Simulation summary

When PdAg3 (space group I4/mmm) is calculated with r²SCAN, the G-modulus is 35.7 GPa, the Young's modulus is 97.5 GPa, the ν is 0.37, the crystal density is 10.8 g cm⁻³, the bulk modulus B is 121 GPa and the universal anisotropy factor AU is 1.5.
When TiRuAl4 (space group Amm2) is calculated with r²SCAN, the ρ(300 K) is 19.3 μΩ cm.